CuAgGaBO4 [I-4] / r2SCAN (remark: doubtful: the cell and its end members may not have kept one structure) / ΔE_mix vs. I-4 Ag2GaBO4 and I-4 Cu2GaBO4: 7.506 meV per atom